Computed values

With r2SCAN meta-GGA, we obtain for MnU2N4 [I4/mmm] (remark: the magnetic order is undecided) a total magnetic moment of 0.00 μB/formula unit.
Calculations on trigonal RhLiNaCl6 [P-31c] with r2SCAN meta-GGA yield a total magnetic moment of 1.00 μB/formula unit.